Computed values

- Cu₂MgGeSe₄ (I4̄, No. 82): SevenNet-l3i5 (machine-learned potential) Voigt–Reuss–Hill shear modulus 18.41 GPa, VRH Young's modulus 49.90 GPa, second-order elastic constant C11 73.66 GPa, second-order elastic constant C12 49.27 GPa, second-order elastic constant C13 49.89 GPa, second-order elastic constant C33 72.80 GPa
- KBaFe₂Br₈ (P1, No. 1): r²SCAN+U+rVV10 shifted to the HSE06 gap refractive index in the long-wavelength limit 1.87, high-frequency dielectric constant ε_∞ 3.50, real part of the complex refractive index at 589 nm 1.97, Δn(λ → ∞) 0.052, birefringence at a wavelength of 589 nm 0.091, E_onset (direct absorption, α = 1/μm) 2.60 eV
- magnesium metagermanate ilmenite: DFT-r2SCAN frequency of the most intense Raman mode 714 1/cm, percentage contribution of the strongest mode to the total integrated Raman intensity 77, scattering efficiency per unit path length and solid angle of the strongest Raman peak 100 ×10⁻⁹ per cm per sr, Raman scattering efficiency dS/dΩ summed over all modes 130 ×10⁻⁹ per cm per sr, average electronic dielectric constant 3.38
- BaPoTeO₆ (P312, No. 149): DFT-r2SCAN energy spacing of the two uppermost valence bands 0.89 eV
- CoTi2O5 (Cmcm): r²SCAN+U bulk elastic modulus 188 GPa
- Ga7AlAs8 (F-43m), interstitial As, in the growth that favours it most: r²SCAN with HSE06 band edges formation energy for E_F in the middle of the band gap 3.65 eV
- Pd₉CuSb₂ (P4/mmm, No. 123): DFT-r2SCAN elastic stiffness constant C11 205 GPa, elastic stiffness constant C12 149 GPa, elastic stiffness constant C13 146 GPa, elastic stiffness constant C33 200 GPa, elastic stiffness constant C44 69.3 GPa, elastic stiffness constant C66 59.5 GPa
- Gd2S3-type Y2O3 (Pnma), +1.6% biaxial strain in the (001) plane: DFT-PBEsol strain energy per atom 5.636 meV/atom, avg. in-plane stress (+ = tension) 4.554 GPa
- interface between Cu(001) and anti-CdI2-structured Nb₂C(011̄2): r²SCAN+rVV10 separation work 3.29 J m-2, work of adhesion (capped at twice the metal surface energy) 3.29 J m-2, Young contact angle θ_Y 51 degrees, interface spacing 1.74 Å
- Mg₂CdSeS₂ (Cmc2₁, No. 36), sulfur-site nitrogen: r²SCAN+rVV10 with HSE06 band edges ε(1-/0) − E_v 0.87 eV, E_c − ε(1-/0) 2.57 eV
- La₄Rh₇P₆ (Im3̄m, No. 229): DFT-r2SCAN (remark: metallic, and in good metals electrons carry most of the heat) P-wave velocity V_P 4.67 km/s, speed of sound (transverse waves) 2.11 km/s, average acoustic velocity 2.38 km/s, characteristic Debye temperature Θ 271 K, minimum phonon thermal conductivity 0.73 W/mK
- BN on HfS3: r²SCAN+rVV10 E_bind 16.4 meV/Å^2, interlayer separation 3.40 Å, interface dipole barrier -0.0832 eV
- InGeCrF₆ (P3, No. 143): rVV10 average electron effective mass 1.44 m_0
- C2H5N3S2 (P21): r²SCAN+rVV10 calculated density 1.73 g cm⁻³, E_compound − E_competing phases 71 meV/atom, cohesive energy 4.14 eV per atom
- (110) WMoGe₂Si₂ surface (P4/mmm, No. 123), film 4.6 angstroms in thickness: PET-OMAD-S (machine-learned potential) γ_surf 1.94 J m-2
- Sr₂ScTaO₆ (C2/m, No. 12): DFT-r2SCAN ΔH_f -3.50 eV per atom
- Hf₂Ru₃Sb₂ (R3m, No. 160), electrons: r²SCAN + SOC (remark: The undoped crystal's own electrons and holes change the coefficient by 10 μV/K or more up to 10¹⁹ per cm³ at 600 K and up to 10²⁰ at 900 K, and the second set's often at heavier doping and lower temperature too. Those values, of which some even have their sign reversed, hang on the gap, and on giving electrons and holes the same relaxation time. HSE06 gives these bands a gap of 1.05 eV) thermopower at 300 K for a doping level of 1e+18 cm⁻³ -798 μV K⁻¹, thermopower at 300 K for a doping level of 1e+19 cm⁻³ -600 μV K⁻¹, thermopower at 300 K for a doping level of 1e+20 cm⁻³ -402 μV K⁻¹, thermopower at 300 K for a doping level of 1e+21 cm⁻³ -210 μV K⁻¹
- Fe₅Sn₂Ge (I4/mmm, No. 139): DFT-PBEsol ΔH_f 0.12 eV per atom
- bismuth selenoiodide (Pnma, No. 62), at a temperature of 300 K: r²SCAN+rVV10 v_median of heat carriers along the axis of smallest κ 0.69 km/s, median heat-carrier lifetime in the least thermally conductive direction 15 ps
- LaMn3Ga4O12 (Im-3): r²SCAN+U EFG asymmetry parameter η at the Ga site 0.00, absolute value of eQV_zz/h at the gallium nucleus 0.581 MHz, highest ν_NQR(Ga) 0.290 MHz, V_zz(O) -6.46 ×10²¹ V/m², EFG asymmetry parameter η at the O site 0.21, absolute value of eQV_zz/h at the oxygen nucleus 4.00 MHz
- V₆InSb (Pm3̄, No. 200): DFT-r2SCAN average volume per atom 15.8 Å3/atom
- Rb₂NaMgCl₅ (Cmc2₁, No. 36): r²SCAN+rVV10 average electron effective mass 0.44 m_0
- monoclinic Cu₂SiS₃: DFT-r2SCAN (remark: signs depend on the cell's orientation) r33^el 5.43 pm/V, r11^el 4.06 pm/V, r31^el -1.14 pm/V, r42^el 1.84 pm/V, r23^el 1.96 pm/V, r51^el 0.71 pm/V
- Pb₂CdSnTe₄ (Imma, No. 74), ordered Imma structure with 62% unlike-atom pairs: BEEF-vdW (remark: doubtful: it includes the strain energy of another functional's geometry) ΔH_f -0.34 eV per atom